Computed values

Sr2In3Ga [Cm] by DFT (r2SCAN) -> ρλ figure of merit along the worst transport axis 55.2 ×10⁻¹⁶ Ω m²
RbBa2V2F11 [I4/mmm] by r²SCAN+U -> mean V spin magnetic moment including the spin polarization it induces 2 μB
Zr5Ta [Cm] by DFT (r2SCAN) -> 400–700 nm absorption cross section per volume of a sphere in water in the small-particle limit 14 μm²/μm³, 700–1350 nm absorption cross section per volume of a sphere in water in the small-particle limit 4.5 μm²/μm³
amorphous As0.35Sb0.31Te0.13Se0.21 by r²SCAN+rVV10 (remark: a learned potential made the glass; this method failed its lab check; its conductivities tend to be low) -> vibrational thermal conductivity at 600 K in the Allen–Feldman model 0.155 W/(m K)
marcasite iron ditelluride, T/K = 600 by DFT (r2SCAN) -> 50% quantile of the κL-weighted phonon frequency distribution 73 cm⁻¹, 90% quantile of the κL-weighted phonon frequency distribution 142 cm⁻¹
SrNiF6 [R-3m], mobile electrons by r²SCAN+U+SOC -> Seebeck coefficient (1e+18 cm⁻³ doping, 600 K) -876 uV/K, Seebeck coefficient (1e+19 cm⁻³ doping, 600 K) -678 uV/K, Seebeck coefficient (1e+20 cm⁻³ doping, 600 K) -479 uV/K, Seebeck coefficient (1e+21 cm⁻³ doping, 600 K) -279 uV/K
CaRhRuO6 [P-31c] by hybrid DFT (HSE06) -> theoretical direct band gap 1.28 eV
ZrIr2Ga [I4/mmm] by DFT (PBEsol) -> lowest zone-centre optic mode frequency (negative when imaginary) 123.0 cm⁻¹
TaRh4Pt2 [P1] by DFT (r2SCAN) -> g(EF) 0.86 per eV per atom
YCo4Ge2 [P42/mnm] by r²SCAN+SOC -> spin magnetisation 0.72 T
Ba2OTe [P4/nmm], O vacancy defect by r²SCAN+rVV10 with HSE06 band edges (remark: further charges may be stable) -> zero-phonon line for hole capture in charge state +1 1.56 eV, relaxation energy for hole capture in charge state +1 0.40 eV, mean phonon energy of the q → q + 1 hole-capture transition with q = +1 27 meV, lower bound on the Huang–Rhys factor S for hole capture in charge state +1 15.0, classical hole capture barrier from the configuration coordinate diagram (initial charge +1) 0.84 eV, emission peak energy for radiative hole capture in charge state +1 1.16 eV
Zr2Nb2CO3 [Cmmm], constrained to the Zr2Nb2CN3 lattice by HSEsol -> electronic DOS in a window of about ±0.2 eV centered on the Fermi energy 0.351 states/eV per atom